Simulation summary

| Compound | Space group | Functional | Result |
|---|---|---|---|
| MgRuO4 | #13 | GW (G₀W₀@r2SCAN) | quasiparticle weight at the valence band maximum 0.65; spectral weight of the quasiparticle peak at the CBM 0.66 |
| BiMn2SbO6 | #62 | r2SCAN+U | crystal density 5.93 g/cm^3; signed distance to the hull of all other phases (positive above) 136 meV/atom |